Simulation summary

[r2SCAN] Si8BAs (space group P1, triclinic): magnetic moment = 0.00 μB/formula unit
[WC] Zr2VFe3 (space group P63/mmc, hexagonal) (remark: doubtful): magnetic moment = 3.29 μB/formula unit
[r²SCAN+U] Co2Fe6V3O16(PO4) (space group C2): magnetic moment = 0.00 μB/formula unit
[PBEsol] La2ZrO5 (space group Pnma, orthorhombic): magnetic moment = 0.00 μB/formula unit
[r²SCAN+U] FeAlO3 (space group P2/c, monoclinic): magnetic moment = 0.00 μB/formula unit
[r²SCAN+U] Mn5V4O12 (space group C2/c, monoclinic): magnetic moment = 3.00 μB/formula unit
[HSE06] NbCoNiSi2 (space group F222, orthorhombic) (remark: another spin order may be lower): magnetic moment = 2.00 μB/formula unit
[LDA] Pt3Co2 (space group Cmmm, orthorhombic) (remark: another spin order may be lower): magnetic moment = 4.89 μB/formula unit
[r²SCAN+rVV10] MgMnS2 (space group Imm2, orthorhombic): magnetic moment = 0.00 μB/formula unit
[r2SCAN] rock-salt tin(II) telluride (space group Fm-3m, cubic): magnetic moment = 0.00 μB/formula unit
[PBE] TiBeB (space group Cmcm, orthorhombic): magnetic moment = 0.00 μB/formula unit
[PBEsol] EuRh2Ge2 (space group I4/mmm, tetragonal): magnetic moment = 6.91 μB/formula unit
[r2SCAN] TaRh2Zn (space group Fm-3m, cubic): magnetic moment = 0.00 μB/formula unit
[LDA] Fe2IrPd (space group P4/mmm, tetragonal) (remark: not the ground state): magnetic moment = 5.84 μB/formula unit
[r2SCAN] Ag3SbS4 (space group P3121): magnetic moment = 0.00 μB/formula unit
[r2SCAN] TlBiO2 (space group C2/c, monoclinic): magnetic moment = 0.00 μB/formula unit
[r2SCAN] Mn4CoNi3Ge4 (space group Pm): magnetic moment = 0.00 μB/formula unit
[HSE06] BaFeO4 (space group Pnma): magnetic moment = 0.00 μB/formula unit
[r2SCAN] SrMnCoP2 (space group I-4m2): magnetic moment = 1.92 μB/formula unit
[r2SCAN] YV3O9 (space group C2/c, monoclinic): magnetic moment = 0.00 μB/formula unit
[r2SCAN] Zr63Ru (space group Im-3m, cubic) (remark: the magnetic order is undecided): magnetic moment = 1.54 μB/formula unit
[r²SCAN+rVV10] AuSi2P3 (space group Cc): magnetic moment = 0.00 μB/formula unit
[PBE] ScNbAl2 (space group I4/mmm, tetragonal): magnetic moment = 0.00 μB/formula unit
[r²SCAN+rVV10] MgHg2Te3 (space group Cc, monoclinic): magnetic moment = 0.00 μB/formula unit
[HSE06] BaCa3N2F2 (space group P2/c, monoclinic): magnetic moment = 0.00 μB/formula unit
[r2SCAN] BiPuO4 (space group I41/amd, tetragonal): magnetic moment = 3.0 μB/formula unit
[r²SCAN+rVV10] SrMnSbF (space group P4/nmm, tetragonal): magnetic moment = 0.00 μB/formula unit
[r2SCAN] Co3Zn3Ge4 (space group Im-3m, cubic) (remark: the magnetic order is undecided): magnetic moment = 0.05 μB/formula unit
[PBEsol] Th3Ru (space group Cmcm, orthorhombic): magnetic moment = 0.00 μB/formula unit
[r2SCAN] LaYAl2O6 (space group R32, rhombohedral): magnetic moment = 0.00 μB/formula unit
[PBEsol] CrMn2Pt (space group P4/mmm) (remark: doubtful): magnetic moment = 1.87 μB/formula unit
[LDA] DyLaCdZn (space group F-43m, cubic) (remark: another spin order may be lower): magnetic moment = 4.73 μB/formula unit